Within r²SCAN with HSE06 band edges, Gaᵢ in Ga₂SrO₄ [#4] (in the growth that favours it most) (remark: further charges may be stable) is found to have a midgap formation energy of -0.08 eV.
Within DFT-r2SCAN, SrGe6N8 [Imm2] is found to have a stiffness matrix element C44 of 56.3 GPa, a stiffness matrix element C55 of 81.3 GPa and a stiffness matrix element C66 of 60.3 GPa.
Sc35InSb18P18 [P3m1] was studied in DFT-r2SCAN, where its ρ equals 4.64 g/cc, its signed distance to the hull of all other phases (positive above) equals 47 meV per atom, its cohesive energy of the solid equals 4.81 eV atom⁻¹ and its N(EF) equals 0.27 per eV per atom.
Within PET-MAD-S 1.6 (machine-learned potential), a neutral Zn-on-Sc antisite (next to 4 Al, 1 Pd and 3 Zn) in Sc4PdZnAl2 [R-3m] (32-atom cell, from the pure elements) is found to have an energy of formation of 0.96 eV.